DFT results

Within r2SCAN+rVV10, Rb2HgSeBr6 [No. 139] is found to have an E_f of -0.98 eV atom⁻¹.
CaMg7O8 [No. 156] was studied in DFT-HSE06, where its E_f equals -2.74 eV atom⁻¹.
Within TPSS, AuZn5 [Amm2] (remark: doubtful: it includes the strain energy of another functional's geometry) is found to have an E_f of -0.09 eV atom⁻¹.
Within DFT-r2SCAN, Sc8O7 [No. 13] is found to have an E_f of -2.94 eV atom⁻¹.
TiMnIrSn [No. 216] was studied in mBEEF, where its E_f equals -0.49 eV atom⁻¹.
Within r2SCAN+rVV10, Cs2RbTlBi2 [No. 72] is found to have an E_f of -0.45 eV atom⁻¹.
Cs2PbF2Cl4 [No. 139] was studied in DFT-HSE06, where its E_f equals -1.76 eV atom⁻¹.
HgB2C8As8 [No. 164] was studied in HSE06+D3(BJ), where its E_f equals 1.50 eV atom⁻¹.
Within DFT-HSE06, ordered Ga0.5In0.5S [No. 166] is found to have an E_f of -0.47 eV atom⁻¹.
KPbGeO3F [No. 187] was studied in SevenNet-l3i5 (machine-learned potential), where its E_f equals -1.61 eV atom⁻¹.
Rb3K2AgI6 [No. 12] was studied in r2SCAN+rVV10, where its E_f equals -1.43 eV atom⁻¹.
La3NiGaS7 [P63] was studied in DFT-r2SCAN, where its E_f equals -1.86 eV atom⁻¹.
C9H14N4NiS4 [No. 2] was studied in r2SCAN+rVV10, where its E_f equals -0.05 eV atom⁻¹.
Within DFT-r2SCAN, a random substitutional alloy of InxY1−xN (x = 0.633) [No. 186] is found to have an E_f of -0.69 eV atom⁻¹.
Cs2La10Co2I17 [No. 12] was studied in r2SCAN+rVV10, where its E_f equals -1.48 eV atom⁻¹.
ZrRhPtPd [Pmmm] was studied in DFT-PBEsol, where its E_f equals -0.89 eV atom⁻¹.
BaCuGe3 [No. 107] was studied in DFT-HSE06 (remark: doubtful: it includes the strain energy of another functional's geometry), where its E_f equals -0.35 eV atom⁻¹.
ordered Ta1.5Nb1.5O5F4 [No. 8] was studied in DFT-r2SCAN, where its E_f equals -3.19 eV atom⁻¹.
C11H16N2O2S [No. 2] was studied in r2SCAN+rVV10, where its E_f equals -0.17 eV atom⁻¹.
NbW3CN3 [No. 187] was studied in BEEF-vdW, where its E_f equals -0.38 eV atom⁻¹.
Within DFT-r2SCAN, CrMnAs [No. 189] is found to have an E_f of -0.29 eV atom⁻¹.
Within DFT-r2SCAN, V4Rh [No. 12] is found to have an E_f of -0.25 eV atom⁻¹.
K2SnS2 [No. 14] was studied in r2SCAN+rVV10, where its E_f equals -1.08 eV atom⁻¹.
CsKTl2Se4 [I4] was studied in DFT-HSE06, where its E_f equals -0.74 eV atom⁻¹.